DFT results

Q: What does HSE06 with spin-orbit coupling give for CuIn2AsS2 in I-4m2?
A: The offset of the lowest direct bandgap above the fundamental bandgap (HSE06 hybrid functional with spin–orbit interaction) is 0.00 eV and the SOC-induced band gap narrowing (HSE06) is 0.01 eV.

Task: estimate the HSE06 with spin-orbit coupling result for BiLiS2 in P-3m1.
Answer: offset of the lowest direct bandgap above the fundamental bandgap (HSE06 hybrid functional with spin–orbit interaction) 0.07 eV and SOC-induced band gap narrowing (HSE06) 0.88 eV